First-principles data

* skutterudite Co₂Ge₃S₃ (R3̄), N_S, 18f site at (0.02, 0.84, 0.83), most favorable growth conditions for the defect: r2SCAN with HSE06 band edges midgap formation energy 2.13 eV
* MgZrN₂ (I4₁/amd), Al_Mg, at the chemical potential limit most favorable to the defect: r2SCAN with HSE06 band edges midgap formation energy 0.24 eV